DFT results

formula; symmetry; method; result
Zn2Fr2S3; C2/m; HSE06 hybrid DFT; calculated band gap E_g 2.8 eV
Au4MgSc2Ca; R-3m; r2SCAN meta-GGA; "average atomic basin volume of calcium from Bader analysis 12.7 Å^3; average atomic basin volume of scandium from Bader analysis 11.4 Å^3; average atomic basin volume of magnesium from Bader analysis 5.8 Å^3; average atomic basin volume of gold from Bader analysis 29.4 Å^3"